Simulation summary

formula  space group  theory  remark  result
Au3Cu3Ga2  Pmmm  hybrid DFT (HSE06)  doubtful: it relaxed to a cell whose proportions differ from the given one's by over 8%  unit-cell volume 119.6 Å³; number of atoms in the cell 8
Tl₆UO₁₂ (thallium uranium oxide)  R-3, #148  DFT (r2SCAN)  -  unit-cell volume (hexagonal axes) 811.1 Å³; number of atoms in the cell 57; volume per atom 14.23 Å³
Pb2TiMnO6  P4/mmm  WC  -  unit-cell volume (10 atoms) 117.2 Å³; volume per atom 11.72 Å³
La₃Si₂ (lanthanum silicide)  P4/mbm, #127  DFT-LDA  -  unit-cell volume 261.6 Å³; number of formula units Z 2; volume per atom 26.16 Å³
ZrMoCu₆ intermetallic  Pmm2, #25  EAM (force field)  -  unit-cell volume 106.6 Å³; number of atoms in the cell 8
NiV₂Se₆ (nickel vanadium selenide)  C2/m, #12  r2SCAN+rVV10  -  unit-cell volume (18 atoms) 356.9 Å³
chalcopyrite MgSnP₂  -  DFT (r2SCAN)  -  unit-cell volume 400.3 Å³; number of formula units Z 4
RbRhS₂ (rubidium rhodium sulfide)  R-3m, #166  PET-OMat-S (machine-learned potential)  -  unit-cell volume (hexagonal axes, 12 atoms) 257.4 Å³; volume per atom 21.45 Å³
MnCoAl intermetallic  Cmcm, #63  DFT (r2SCAN)  -  unit-cell volume 147.5 Å³; number of atoms in the cell 12; volume per atom 12.29 Å³
magnesium metatitanate (MgTiO₃)  Pm-3m, #221  DFT (PBE)  -  unit-cell volume (Z = 1) 56.45 Å³; volume per atom 11.29 Å³
sodium hydride (NaH)  F-43m, #216  DFT (r2SCAN)  -  unit-cell volume (Z = 4) 140.0 Å³; volume per atom 17.50 Å³
Mn3OF5  C2/m  r2SCAN+U  -  unit-cell volume (Z = 4) 438.8 Å³